crystal  space group  functional  remark  result
KVCl3  P63/mmc, no. 194  r2SCAN  -  magnetic moment 0.00 μB per formula unit
Mg23Cd7AuGaO32  Cm, no. 8  r²SCANh  -  net magnetic moment 0.00 μB/formula unit
alpha-calcium chromite  -  r²SCAN+U  -  net magnetic moment 0.00 μB per formula unit
Cs2NiIrO6  P-3m1, no. 164  r²SCAN+U  -  magnetic moment 0.00 μB per formula unit
Mg2Pd5HgPb2  R3m  r2SCAN  -  total magnetic moment 0.00 μB per formula unit
Y2Fe2O5  P42/m, no. 84  r2SCAN  another spin order may be lower  net magnetic moment 8.00 μB/formula unit
SrFe2O6  P63/mcm, no. 193  r²SCANh  not the ground state  total spin moment per formula unit 6.00 μB
Co2NbSb  Fm-3m, no. 225  r2SCAN  -  total magnetic moment per formula unit 0.00 μB